orthorhombic MgCeTlS3 (No. 62) | r2SCAN+rVV10 | number of electrons in occupied 6s states per Tl atom 1.9 | band center ε_6s − E_VBM of occupied Tl states -5.24 eV | number of electrons in occupied 6p states per Tl atom 0.9 | number of electrons in occupied 5d states per Ce atom 1.7 | number of electrons in occupied 4f states per Ce atom 1.2 | band center ε_4f − E_VBM of occupied Ce states -0.30 eV